{"formula": "eulytine (bismuth orthosilicate)", "case": "Pd at the Si position, 1 in 6", "xc": "DD-PBE0", "computed highest occupied to lowest unoccupied eigenvalue gap [eV]": 2.268, "cell spin magnetic moment [μ_B]": 2, "highest spin magnetic moment among all atomic sites [μ_B]": 0.741}
{"formula": "nevskite (bismuth monoselenide)", "case": "Nb at the Bi position (site 1 of 3), 1 in 18", "xc": "HSE06+D3(BJ)", "remark": "doubtful: the moment doesn't fit the electron count, so bands are partly filled on this k-mesh", "computed highest occupied to lowest unoccupied eigenvalue gap [eV]": 0.000, "cell spin magnetic moment [μ_B]": 1.5, "highest spin magnetic moment among all atomic sites [μ_B]": 1.384}
{"formula": "SnSi₅Ge₆", "sg": "P2, #3", "case": "neutral Si self-interstitial, 24-atom cell", "xc": "HSE06", "computed highest occupied to lowest unoccupied eigenvalue gap [eV]": 0.000}
{"formula": "SrMoF₆", "sg": "P312, #149", "case": "Ba at the Sr position, 1 in 6", "xc": "LC-ωPBE", "computed highest occupied to lowest unoccupied eigenvalue gap [eV]": 8.642, "cell spin magnetic moment [μ_B]": 12, "highest spin magnetic moment among all atomic sites [μ_B]": 1.280}